DFT results

compound  symmetry  method  remark  result
TaSiC₂  R3m, rhombohedral  DFT-PBEsol  -  bulk modulus B 209 GPa
GaZn₂AgSc₄  R3̄m, rhombohedral  DFT-r2SCAN  metallic, and in good metals electrons carry most of the heat  B/G ratio 1.86; longitudinal sound velocity 5.21 km/s; shear-wave speed c_s 2.91 km/s; Debye-averaged speed of sound 3.24 km/s; T_D 362 K; theoretical minimum κ_L 0.86 W/m·K
Heusler MnRu₂Ge  -  DFT-r2SCAN  -  ΔE_f -0.3 eV/atom
AgMg₄Y  P6̄2m, hexagonal  DFT-r2SCAN  metallic, and in good metals electrons carry most of the heat  B/G ratio 2.80; longitudinal sound velocity 4.53 km/s; shear-wave speed c_s 2.23 km/s; Debye-averaged speed of sound 2.50 km/s; T_D 262 K; theoretical minimum κ_L 0.62 W/m·K
Sn₂PaCuS₅  Cmc2₁, orthorhombic  r2SCAN+rVV10  -  ΔE_f -1.0 eV/atom
LiPdF6  R-3  DFT-r2SCAN  -  spontaneous magnetization 0.13 T; spin polarization at the Fermi level -100 %
Mg2PdAg  P4/mmm  DFT-r2SCAN  -  lightness (L*) 86; CIE a* 13; b* (CIELAB color) 3; chroma in the CIE L*a*b* colour space 13
NpSc₂PdO₈  Cmmm, orthorhombic  DFT-r2SCAN  -  abs(m_spin) on Np (SOC) 0.94 μB